compound	symmetry	theory	remark	result
Ba2AuO2Cl	R-3m	r²SCAN	-	volume of the conventional unit cell (hexagonal axes, 18 atoms) 468.1 Å³
NbW2Ge2Si4	Fmm2	r²SCAN	-	volume of the conventional unit cell (36 atoms) 516.0 Å³; volume per atom 14.33 Å³
CoSn	Cmcm	HISS	-	volume of the conventional unit cell 128.7 Å³; number of atoms in the cell 8
NbPd	P4/mmm	r²SCAN	-	volume of the conventional unit cell 32.20 Å³; number of formula units Z 1
TiGeSb	P4/nmm	r2SCAN+rVV10	-	volume of the conventional unit cell (6 atoms) 111.7 Å³
RbMo2O4	P1	r²SCAN	-	volume of the conventional unit cell 198.0 Å³; number of atoms in the cell 14
InPS4	I-4	PET-OMat-S (machine-learned potential)	-	volume of the conventional unit cell (Z = 2) 315.7 Å³
SnNbGe2	P-4m2	MACE-MPA-0 (machine-learned potential)	-	volume of the conventional unit cell 110.8 Å³; number of atoms in the cell 4
Pt3TeSSe4	Cm	PBE+D3(BJ)	-	volume of the conventional unit cell (Z = 2) 363.2 Å³
silver arsenide (Ag3As)	P6_3/mmc	GGA-PBE	-	volume of the conventional unit cell 157.3 Å³; number of atoms in the cell 8; volume per atom 19.66 Å³
TiCrCN	P4/mmm	MACE-MPA-0 (machine-learned potential)	not the ground state	volume of the conventional unit cell (4 atoms) 35.76 Å³
BaCaMgBi2	Cmc2_1	r2SCAN+rVV10	-	volume of the conventional unit cell 692.0 Å³; number of atoms in the cell 20
Sc3HfCu2	P4/mmm	r²SCAN	-	volume of the conventional unit cell (6 atoms) 114.2 Å³
SrCoF4	P21	r2SCAN+U	-	volume of the conventional unit cell (Z = 2) 165.6 Å³; volume per atom 13.80 Å³
indium antimonide (InSb)	-	MACE-MPA-0 (machine-learned potential)	-	volume of the conventional unit cell 289.0 Å³; number of atoms in the cell 8
HfTe	P-6m2	MACE-MPA-0 (machine-learned potential)	-	volume of the conventional unit cell (2 atoms) 46.12 Å³; volume per atom 23.06 Å³
TiPt2Al5	P2/m	r2SCAN+rVV10	-	volume of the conventional unit cell 119.8 Å³; number of formula units Z 1; volume per atom 14.98 Å³
RuPdNi2	P4/mmm	HISS	doubtful: a missing or small moment may come from starting with too little spin, or none	volume of the conventional unit cell (4 atoms) 48.86 Å³
Hg2MnTe3	P3m1	r2SCAN+rVV10	-	volume of the conventional unit cell (6 atoms) 200.3 Å³
BaNi2GeIn	I4mm	GGA-PBE	-	volume of the conventional unit cell 223.1 Å³; number of formula units Z 2; volume per atom 22.31 Å³
Ta5Re6Si	Cmmm	PET-MAD-S 1.6 (machine-learned potential)	-	volume of the conventional unit cell (Z = 2) 376.1 Å³
ZrSc3Au4	I4mm	GGA-PBEsol	-	volume of the conventional unit cell (Z = 2) 311.8 Å³; volume per atom 19.49 Å³
PbGe7SeTe7	Cm	r²SCAN	-	volume of the conventional unit cell (Z = 2) 916.6 Å³
Sc2RuAl	Fm-3m	HSE06	-	volume of the conventional unit cell 281.9 Å³; number of formula units Z 4; volume per atom 17.62 Å³